compound	symmetry	method	result
monoclinic As2 Bi1 Cd2 Ge2 P1	C2	DFT (PBEsol)	unit cell volume 419.6 Å³; number of formula units Z 2
monoclinic Al1 Se2 Y3	C2/m	PET-MAD-S 1.6 (machine-learned potential)	unit cell volume (12 atoms) 308.3 Å³
C15 LaIr₂	-	PET-OMAD-S (machine-learned potential)	unit cell volume 449.3 Å³; number of formula units Z 8
tetragonal In1 Nb2 Ta1	P4/mmm	r2SCAN meta-GGA	unit cell volume 74.48 Å³; number of formula units Z 1